Computed values

| crystal | symmetry | method | remark | net moment [μB/atom] |
|---|---|---|---|---|
| Tl2LaLuO4 | P2/m | r2SCAN+rVV10 | - | 0.0 |
| IrAs | F-43m | r2SCAN+rVV10 | - | 0.0 |
| NaV4O5 | Cm | r2SCAN+U | the magnetic order is undecided | 0.0 |
| La4Ge3 | I-43d | HSE06 | - | 0.0 |
| Ti4Nb11Cu | P-43m | r2SCAN | the magnetic order is undecided | 0.1 |
| BiSI | P3m1 | HSE06+D3 | - | 0.0 |
| BaRhSi | P2_13 | r2SCAN | - | 0.0 |
| Cu3AgP8 | P-1 | HSE06 | - | 0.0 |